Calculated properties

MgAgAuSn (F-43m); PET-OMAD-S (machine-learned potential); unit cell volume 303.1 Å³; number of atoms in the cell 16; volume per atom 18.94 Å³
SeS7 (P1); r²SCAN+rVV10; unit-cell volume (Z = 3) 630.2 Å³; volume per atom 26.26 Å³
BeZn7In8P8S8 (P1); HSE06; volume of the conventional unit cell 727.7 Å³; number of atoms in the cell 32; volume per atom 22.74 Å³
As1 Cr2 K2 Se6 (C2/m, #12); r²SCAN+rVV10; unit-cell volume (22 atoms) 552.9 Å³; volume per atom 25.13 Å³
Cd4 S2 Se1 Te1 (Cm, #8); Stillinger-Weber (force field); volume of the conventional unit cell 442.6 Å³; number of formula units Z 2; volume per atom 27.66 Å³
Ga1 Rh4 Sc2 Zn1 (P4/mmm, #123); r²SCAN; conventional cell volume 118.8 Å³; number of atoms in the cell 8
Ti3SiO8 (C222); PBEsol; unit cell volume (Z = 2) 255.8 Å³
Bi1 Cu1 Mo3 O12 (P21/c, #14); r²SCAN; cell volume V (68 atoms) 1161 Å³; volume per atom 17.07 Å³
Pb5Se2Te3 (R-3m); PBEsol (remark: doubtful: it relaxed to a cell whose proportions differ from the given one's by over 8%); volume of the unit cell (hexagonal axes) 939.5 Å³; number of atoms in the cell 30
La2ZnTiO6 (P21/c); r²SCAN; volume of the conventional unit cell (20 atoms) 247.2 Å³
Ni5Sn (Cmmm); MACE-MPA-0 (machine-learned potential); volume of the conventional unit cell (12 atoms) 147.1 Å³
Al1 Li1 O4 Rb4 (I222, #23); r²SCAN; volume of the unit cell 361.8 Å³; number of atoms in the cell 20